DFT results

## MoMn2Ga(110) surface (space group Fm-3m), thickness t = 6.2 Å
PBEsol results
γ_surf: 2.4 J/m²

## La10Bi3Te3 (space group P-62m)
r²SCAN+rVV10 results
elastic shear modulus: 29.3 GPa
Young's modulus (Y): 75.0 GPa
Poisson ratio: 0.28
calculated density: 7.55 g/cm³
bulk modulus: 56.8 GPa
A^U: 0.17

## Ca6In2N (space group Fm-3m)
r²SCAN results
imaginary part of the interband dielectric function at 0.5 eV: 9.3
imaginary part of the interband dielectric function at 0.75 eV: 3.4
imaginary part of the interband dielectric function at 1 eV: 1.7
imaginary part of the interband dielectric function at 1.25 eV: 2.9
imaginary part of the interband dielectric function at 1.5 eV: 7.0
imaginary part of the interband dielectric function at 2 eV: 15

## A15 Mo3Ge (space group Pm-3n)
isotropic Eliashberg theory in r²SCAN results
r2SCAN superconducting transition temperature from isotropic Eliashberg theory including any spin-orbit correction: 1.4 K

## Ga4Al2N4SbP (space group Cm), +3% biaxial strain in the (100) plane
r²SCAN results
frequency of the lowest Γ-point optical mode (negative values denote imaginary frequencies): 97.30 1/cm

## PbZn3SeTe3 (space group Amm2)
B1WC results
calculated Eg (direct): 1.922 eV

## HfVO4F (space group C2/m), mobile holes (h⁺)
r²SCAN + spin-orbit coupling results
remark: The holes are so heavy that they may hop rather than move in bands, which the calculation assumes
largest ratio of power factor to scattering time at 300 K: 10 ×10¹⁰ W/(m K² s)
largest ratio of power factor to scattering time at 600 K: 9.0 ×10¹⁰ W/(m K² s)
largest ratio of power factor to scattering time at 900 K: 7.8 ×10¹⁰ W/(m K² s)

## FeNi2CuN (space group P4/mmm)
r²SCAN results
N quadrupolar coupling magnitude: 0.398 MHz
frequency of the uppermost N NQR line: 0.299 MHz